DFT results

At the r2SCAN+rVV10 level, BrHK₂ (Pnma) shows a zz component of the H electric-field-gradient tensor in its principal axis system of -0.028 ×10²¹ V/m², a H-site field-gradient asymmetry parameter of 0.96, a magnitude of CQ(H) of 0.0020 MHz, a highest NQR transition frequency for H of 0.0019 MHz, a zz component of the Br electric-field-gradient tensor in its principal axis system of 0.56 ×10²¹ V/m² and a Br-site field-gradient asymmetry parameter of 0.76.
According to r2SCAN+rVV10, La₆SSe₅ (C2/m) has a zz component of the S electric-field-gradient tensor in its principal axis system of 0.24 ×10²¹ V/m², a S-site field-gradient asymmetry parameter of 0.16, a magnitude of CQ(S) of 0.395 MHz and a highest NQR transition frequency for S of 0.198 MHz.
According to r2SCAN, the Ag-Zn-Ga compound AgZn₈Ga₂ (C2/m) has a zz component of the Ag electric-field-gradient tensor in its principal axis system of -5.72 ×10²¹ V/m², an Ag-site field-gradient asymmetry parameter of 0.09, a zz component of the Ga electric-field-gradient tensor in its principal axis system of -7.24 ×10²¹ V/m², a Ga-site field-gradient asymmetry parameter of 0.81, a magnitude of CQ(Ga) of 29.9 MHz and a highest NQR transition frequency for Ga of 16.5 MHz.
At the r2SCAN level, sodium lanthanum rhodium hydride (NaLaRhH₅) (P4/nmm) shows a zz component of the Na electric-field-gradient tensor in its principal axis system of 0.37 ×10²¹ V/m², a Na-site field-gradient asymmetry parameter of 0.00, a magnitude of CQ(Na) of 0.941 MHz, a highest NQR transition frequency for Na of 0.470 MHz, a zz component of the La electric-field-gradient tensor in its principal axis system of -3.48 ×10²¹ V/m² and a La-site field-gradient asymmetry parameter of 0.00.
At the r2SCAN+rVV10 level, cesium sodium lithium antimonide (Cs₂NaLi₃Sb₂) (Pm) shows a zz component of the Na electric-field-gradient tensor in its principal axis system of 2.16 ×10²¹ V/m², a Na-site field-gradient asymmetry parameter of 0.04, a magnitude of CQ(Na) of 5.43 MHz and a highest NQR transition frequency for Na of 2.72 MHz.
At the r2SCAN+rVV10 level, nickel zirconium tin sulfide (NiZrSnS₃) (Cmcm) shows a zz component of the Ni electric-field-gradient tensor in its principal axis system of -0.89 ×10²¹ V/m², a Ni-site field-gradient asymmetry parameter of 0.26, a magnitude of CQ(Ni) of 3.49 MHz, a highest NQR transition frequency for Ni of 1.76 MHz, a zz component of the Zr electric-field-gradient tensor in its principal axis system of -4.94 ×10²¹ V/m² and a Zr-site field-gradient asymmetry parameter of 0.29.
According to r2SCAN+rVV10, Ca4YSe5 (I4/m) has a zz component of the Ca electric-field-gradient tensor in its principal axis system of 0.35 ×10²¹ V/m², a Ca-site field-gradient asymmetry parameter of 0.67, a magnitude of CQ(Ca) of 0.342 MHz, a highest NQR transition frequency for Ca of 0.070 MHz, a zz component of the Y electric-field-gradient tensor in its principal axis system of 2.08 ×10²¹ V/m² and an Y-site field-gradient asymmetry parameter of 0.00.
According to r2SCAN+rVV10, CuGdSeSrTe₂ (Cmcm) has a zz component of the Sr electric-field-gradient tensor in its principal axis system of -1.51 ×10²¹ V/m², a Sr-site field-gradient asymmetry parameter of 0.70, a magnitude of CQ(Sr) of 11.1 MHz, a highest NQR transition frequency for Sr of 1.78 MHz, a zz component of the Gd electric-field-gradient tensor in its principal axis system of -2.60 ×10²¹ V/m² and a Gd-site field-gradient asymmetry parameter of 0.38.
According to r2SCAN, yttrium manganese platinum silicide (Y₂MnPt₃Si₄) (P-4m2) has a zz component of the Y electric-field-gradient tensor in its principal axis system of 3.61 ×10²¹ V/m², an Y-site field-gradient asymmetry parameter of 0.20, a zz component of the Mn electric-field-gradient tensor in its principal axis system of -2.93 ×10²¹ V/m², a Mn-site field-gradient asymmetry parameter of 0.67, a magnitude of CQ(Mn) of 23.4 MHz and a highest NQR transition frequency for Mn of 6.52 MHz.
At the r2SCAN level, TiPt6Cu3 (P21/m) shows a zz component of the Ti electric-field-gradient tensor in its principal axis system of 1.07 ×10²¹ V/m², a Ti-site field-gradient asymmetry parameter of 0.98, a magnitude of CQ(Ti) of 6.42 MHz and a highest NQR transition frequency for Ti of 1.23 MHz.
At the r2SCAN level, yttrium rhodium zinc germanide (Y₂Rh₄ZnGe₃) (P-4m2) shows a zz component of the Y electric-field-gradient tensor in its principal axis system of 2.26 ×10²¹ V/m², an Y-site field-gradient asymmetry parameter of 0.08, a zz component of the Zn electric-field-gradient tensor in its principal axis system of -0.39 ×10²¹ V/m², a Zn-site field-gradient asymmetry parameter of 0.00, a magnitude of CQ(Zn) of 1.15 MHz and a highest NQR transition frequency for Zn of 0.344 MHz.
At the r2SCAN level, Hf6NS (R-3) shows a zz component of the Hf electric-field-gradient tensor in its principal axis system of -16.7 ×10²¹ V/m², a Hf-site field-gradient asymmetry parameter of 0.44, a magnitude of CQ(Hf) of 1365 MHz, a highest NQR transition frequency for Hf of 286 MHz, a zz component of the N electric-field-gradient tensor in its principal axis system of -0.22 ×10²¹ V/m² and a N-site field-gradient asymmetry parameter of 0.00.
According to r2SCAN+U, sodium barium copper fluoride (Na₄BaCu₃F₁₂) (Im-3) has a zz component of the Na electric-field-gradient tensor in its principal axis system of 0.68 ×10²¹ V/m², a Na-site field-gradient asymmetry parameter of 0.00, a magnitude of CQ(Na) of 1.71 MHz, a highest NQR transition frequency for Na of 0.854 MHz, a zz component of the Ba electric-field-gradient tensor in its principal axis system of 0.00 ×10²¹ V/m² and a zz component of the Cu electric-field-gradient tensor in its principal axis system of -14.4 ×10²¹ V/m².
According to r2SCAN, niobium aluminum boride (NbAlB₄) (Immm) has a zz component of the Nb electric-field-gradient tensor in its principal axis system of 0.68 ×10²¹ V/m², a Nb-site field-gradient asymmetry parameter of 0.49, a magnitude of CQ(Nb) of 5.27 MHz, a highest NQR transition frequency for Nb of 0.862 MHz, a zz component of the Al electric-field-gradient tensor in its principal axis system of 1.45 ×10²¹ V/m² and an Al-site field-gradient asymmetry parameter of 0.68.
At the r2SCAN level, silver sulfide (Ag₂S) (P2₁2₁2₁) shows a zz component of the S electric-field-gradient tensor in its principal axis system of -2.88 ×10²¹ V/m², a S-site field-gradient asymmetry parameter of 0.75, a magnitude of CQ(S) of 4.83 MHz and a highest NQR transition frequency for S of 2.63 MHz.
At the r2SCAN level, the Y-Pd-Al compound Y₂PdAl (P4/mmm) shows a zz component of the Al electric-field-gradient tensor in its principal axis system of 0.06 ×10²¹ V/m², an Al-site field-gradient asymmetry parameter of 0.00, a magnitude of CQ(Al) of 0.224 MHz and a highest NQR transition frequency for Al of 0.067 MHz.